Calculated properties

formula	space group	method	energy width ΔE of the hyperbolic window [eV]	avg. Im ε_inter for λ from 800 to 2500 nm
orthorhombic Ga₆RhTi₅	Immm	r2SCAN	0.00	41
LaYGa2	P4/mmm	r2SCAN	0.04	33
La2ScZnO	P4/mmm	r2SCAN	0.00	30
Mg3Cu2Ga3	Cmcm	r2SCAN	0.00	62
tetragonal Zn₃Pd₄MgLa₂	P4̄m2	r2SCAN	0.00	45
BaPt4Ge	C2/m	r2SCAN	0.00	41
tetragonal InAu₃Y₄	P4/mmm	r2SCAN	0.00	28
Ca2PtAu	P21/m	r2SCAN	0.00	9.4
tetragonal Sn₄AgSc₂	I4/mmm	r2SCAN	0.00	29
RhPdZn4	C2/m	r2SCAN	0.00	21
orthorhombic CuPt₂Sc	Pmmm	r2SCAN	0.00	27
hexagonal Al₃RhCa₂	P6₃/mmc	r2SCAN	0.00	26